crystal & space group & system & functional & remark & result \\
\hline
Cr$_4$TaTi & F$\bar{4}$3m, #216 & -1% biaxial strain parallel to (110) & GGA-PBEsol & - & lowest zone-center optical phonon frequency (negative if imaginary) 176.6 1/cm \\
NiRh$_3$ & P$\bar{6}$m2, #187 & - & GGA-PBEsol & not the ground state; doubtful & lowest zone-center optical phonon frequency (negative if imaginary) 101.5 1/cm; basal-plane resistivity due to electron-phonon scattering at 300 K 12.41 uOhm cm; phonon contribution to the c-axis resistivity at 300 K 10.55 uOhm cm; electron-phonon coupling strength λ 0.390; electron mean free path λ (300 K) 4.454 nm \\
ScYSrTe$_4$ & P2/m, #10 & - & HSE06 & - & lowest zone-center optical phonon frequency (negative if imaginary) 47.97 1/cm \\
ordered Si$_{0.5}$Sn$_{0.5}$ & P6$_3$mc, #186 & - & LDA & - & lowest zone-center optical phonon frequency (negative if imaginary) 37.28 1/cm \\
AuK$_4$I$_2$Cl & P2/m, #10 & - & GGA-PBEsol & - & lowest zone-center optical phonon frequency (negative if imaginary) 27.63 1/cm; orientationally averaged electronic relative permittivity ε$_r$,∞ 3.088; direction-averaged n(0) 1.757 \\
InCuY$_2$ & Fm$\bar{3}$m, #225 & - & HSE06 & - & lowest zone-center optical phonon frequency (negative if imaginary) 59.18 1/cm \\
CuCo$_7$ & Fm$\bar{3}$m, #225 & - & HSE06 & - & lowest zone-center optical phonon frequency (negative if imaginary) 108.9 1/cm \\
Sn$_4$Ni & I4/mmm, #139 & -1.2% biaxial strain parallel to (001) & GGA-PBEsol & - & lowest zone-center optical phonon frequency (negative if imaginary) 35.96 1/cm \\